DFT results

With r²SCAN, we obtain for Li4WO5 (P-1) a second-order elastic constant C24 of -26.0 GPa, a second-order elastic constant C25 of 14.0 GPa, a second-order elastic constant C26 of 18.4 GPa, a second-order elastic constant C34 of 17.4 GPa, a second-order elastic constant C35 of -21.4 GPa and a second-order elastic constant C36 of 14.5 GPa.
Calculations on GdRuO4 (C2/c) with r²SCAN yield a second-order elastic constant C46 of -10.1 GPa.
With r2SCAN+rVV10, we obtain for C2H5KN3O3PS2 (P-1) a second-order elastic constant C11 of 31.7 GPa, a second-order elastic constant C12 of 14.5 GPa, a second-order elastic constant C13 of 12.3 GPa, a second-order elastic constant C22 of 23.9 GPa, a second-order elastic constant C23 of 7.9 GPa and a second-order elastic constant C33 of 30.2 GPa.
Calculations on Sr3NiInO6 (C2/c) with r2SCAN+U yield a second-order elastic constant C44 of 52.4 GPa, a second-order elastic constant C55 of 85.5 GPa, a second-order elastic constant C66 of 53.9 GPa, a second-order elastic constant C15 of 27.4 GPa, a second-order elastic constant C25 of -10.3 GPa and a second-order elastic constant C35 of 6.2 GPa.